crystal  symmetry  functional  result
monoclinic Ge1 N8 Pb1 Si4  Pm, #6  PET-MAD-S 1.6 (machine-learned potential)  unit cell volume (14 atoms) 166.7 Å³
monoclinic C11H18Cl3N3O3  Pc, #7  r²SCAN+rVV10  unit cell volume 735.7 Å³; number of formula units Z 2
tetragonal Ge1 Hf1 O7 Sr3  I4mm, #107  GGA-PBEsol  unit cell volume (Z = 2) 322.1 Å³
RhCu2  P-3m1  PET-OMat-S (machine-learned potential)  unit cell volume (3 atoms) 38.30 Å³; volume per atom 12.77 Å³
rhombohedral Ca2 N4 Se1 Sr6  R3m, #160  GGA-PBEsol  unit cell volume (hexagonal axes, Z = 3) 1012 Å³; volume per atom 25.96 Å³
triclinic Mg1 O8 P4  P-1, #2  r²SCAN+D3(BJ)-ATM  unit cell volume 167.4 Å³; number of atoms in the cell 13
trigonal Al1 As3 Sb2  P-3m1, #164  WC  unit cell volume 132.3 Å³; number of atoms in the cell 6
orthorhombic Ba1 P4 Te2  Pnma, #62  r²SCAN+rVV10  unit cell volume 763.6 Å³; number of atoms in the cell 28
NiTe  R3m  GGA-PBEsol  unit cell volume (hexagonal axes, Z = 9) 332.6 Å³
tetragonal Ag1 Al4 La2 Pd3  P-4m2, #115  r2SCAN meta-GGA  unit cell volume 201.3 Å³; number of atoms in the cell 10
cubic B1 Ga1 Ti3  Pm-3m, #221  PET-OMat-S (machine-learned potential)  unit cell volume 76.80 Å³; number of atoms in the cell 5
hexagonal Na1 O2 Ta1  P-6m2, #187  r2SCAN meta-GGA  unit cell volume 43.56 Å³; number of atoms in the cell 4
theta-Al2O3  C2/m, #12  rigid-ion Morse (force field)  unit cell volume (20 atoms) 178.7 Å³
tetragonal Ag1 Al3 Ni1 Pt1  P4mm, #99  r2SCAN meta-GGA  unit cell volume (Z = 1) 84.66 Å³
Au3AlGa2O6  C2/m  DFT-LDA  unit cell volume (24 atoms) 272.7 Å³
monoclinic Ag1 F8 Pu2  C2/m, #12  r2SCAN meta-GGA  unit cell volume 318.6 Å³; number of atoms in the cell 22; volume per atom 14.48 Å³
monoclinic Au1 Br4 Cu1  C2/c, #15  r²SCAN+rVV10  unit cell volume 659.0 Å³; number of formula units Z 4; volume per atom 27.46 Å³
trigonal As1 Ga1 In1 Sb1  P3m1, #156  PET-OMat-S (machine-learned potential)  unit cell volume 119.4 Å³; number of formula units Z 1
YCoBH  P4/nmm  GGA-PBE  unit cell volume 94.08 Å³; number of formula units Z 2
monoclinic Ga3 In5 Se8  C2, #5  GGA-PBEsol  unit cell volume 813.3 Å³; number of formula units Z 2
tetragonal Ca1 O6 Sr1 Ta2  I-42m, #121  MACE-MPA-0 (machine-learned potential)  unit cell volume 259.8 Å³; number of formula units Z 2
rock-salt BaS  -  r²SCAN+rVV10  unit cell volume 261.2 Å³; number of formula units Z 4
Zr2TaTe6  C2/m  rev-vdW-DF2  unit cell volume 515.2 Å³; number of formula units Z 2
In7P3As3Sb  R3m  GFN1-xTB (tight binding)  unit cell volume (hexagonal axes, 42 atoms) 1183 Å³